- HfCoGe (P-62m): a learned potential, harmonic, on a structure that the potential relaxed and DFT didn't upper-to-lower edge frequency ratio of the lowest phonon band gap (machine-learning potential, 1 if no gap) 1, vibrational zero-point energy calculated with a machine learning force field 32.2 meV/atom, vibrational entropy at 298 K from a machine-learning potential 98.7 J/(mol K)